Simulation summary

r²SCAN predicts that IrNiSi4 in #141 has a cell volume V (Z = 4) of 337.9 Å³. PET-MAD-S 1.6 (machine-learned potential) gives Ti3Zr3Ge2Si in #189 a cell volume V of 163.5 Å³ and a number of atoms in the cell of 9. GFN1-xTB (tight binding) gives Ti2Pt2SSe7 in P3m1 (remark: doubtful: it relaxed to a cell whose proportions differ from the given one's by over 8%) a volume of the conventional unit cell of 223.6 Å³ and a number of formula units Z of 1. PBE predicts that Tb4Nb2O11 in P1 has a cell volume (Z = 1) of 232.6 Å³. r²SCAN+rVV10 gives Co4RbSb12 in #204 a volume of the conventional unit cell (34 atoms) of 763.0 Å³. HSE06 gives wurtzite zinc monoxide a unit cell volume of 47.76 Å³ and a number of atoms in the cell of 4. r²SCAN predicts that Co4NbLa in #216 has a volume of the conventional unit cell (Z = 4) of 333.8 Å³. EAM (force field) gives B11 AgTi in #129 a unit cell volume (4 atoms) of 70.80 Å³ and a volume per atom of 17.70 Å³. mBEEF gives AuCd-type PtNb a volume of the unit cell of 62.88 Å³ and a number of atoms in the cell of 4. r²SCAN gives B2 CoTi a volume of the unit cell of 26.68 Å³ and a number of atoms in the cell of 2. PBE+D3 predicts that rock-salt CaSe in Fm-3m has a volume of the unit cell of 202.2 Å³ and a number of formula units Z of 4. PBEsol predicts that rock-salt PbTe in Fm-3m has a cell volume of 267.3 Å³, a number of atoms in the cell of 8 and a volume per atom of 33.41 Å³.